Crystal, Symmetry, Method, Result
MnZnGe, I4/mmm, PBEsol, unit cell volume 170.4 Å³; number of formula units Z 4
Ga2AsSb, P3m1, MACE-MPA-0 (machine-learned potential), unit cell volume 214.4 Å³; number of formula units Z 2
gallium monophosphide (GaP), R-3m, PBEsol, unit cell volume (hexagonal axes) 242.1 Å³; number of formula units Z 6
Nb2MoAl2, P-1, r²SCAN, unit cell volume (Z = 1) 82.06 Å³; volume per atom 16.41 Å³
cubic perovskite rubidium calcium hydride, -, HSE06, unit cell volume (Z = 1) 92.91 Å³
copper silver sulfide (AgCuS), Cmcm, SevenNet-0 (machine-learned potential), unit cell volume 231.3 Å³; number of atoms in the cell 12
LaOs2Ge2, I4/mmm, r²SCAN+rVV10, unit cell volume (Z = 2) 186.7 Å³
LiSiON, P3m1, r²SCAN, unit cell volume 37.84 Å³; number of formula units Z 1
Hg2Zn3Se2S2Te, Pm, PET-OMAD-S (machine-learned potential), unit cell volume 491.7 Å³; number of formula units Z 2
Y3IrCu2Al3, P-62m, AM05, unit cell volume (Z = 1) 169.6 Å³
Zn3InAlSe6, R3, PBEsol, "unit cell volume (hexagonal axes, Z = 3) 797.5 Å³; volume per atom 24.17 Å³"
RbGaCuP2, P-4m2, LDA, unit cell volume 114.6 Å³; number of formula units Z 1; volume per atom 22.93 Å³
GeCSi4, C222_1, PET-OMAD-S (machine-learned potential), unit cell volume 390.7 Å³; number of formula units Z 4; volume per atom 16.28 Å³
LaBiO3, R3c, r²SCAN, "unit cell volume (hexagonal axes, 30 atoms) 513.9 Å³; volume per atom 17.13 Å³"
PbNi3O6, R3, r²SCAN+U, unit cell volume (hexagonal axes) 311.1 Å³; number of atoms in the cell 30; volume per atom 10.37 Å³
Mg2Cd3O5, R3m, PBEsol, "unit cell volume (hexagonal axes, 30 atoms) 433.5 Å³"
ditantalum boride (Ta2B), I4/mcm, SevenNet-l3i5 (machine-learned potential), unit cell volume (Z = 4) 165.1 Å³
V4Cr2C3H3, C2/m, r²SCAN, unit cell volume 195.8 Å³; number of formula units Z 2
FeCo6, R-3m, MEAM (force field), unit cell volume (hexagonal axes) 235.1 Å³; number of formula units Z 3; volume per atom 11.20 Å³
C5H5ClIAs, P21/m, r²SCAN+D3(BJ), unit cell volume 433.4 Å³; number of formula units Z 2
GeSi2N4, P2_1/m, MACE-MPA-0 (machine-learned potential), unit cell volume (14 atoms) 157.5 Å³
Ti2TaSi2, P4/mbm, r²SCAN, unit cell volume 152.1 Å³; number of atoms in the cell 10
zinc germanium dinitride (ZnGeN2), P-6m2, PET-OMAD-S (machine-learned potential), unit cell volume (Z = 1) 43.94 Å³; volume per atom 10.98 Å³
scandium orthoniobate (ScNbO4), I4_1/a, PBE, unit cell volume (Z = 4) 268.9 Å³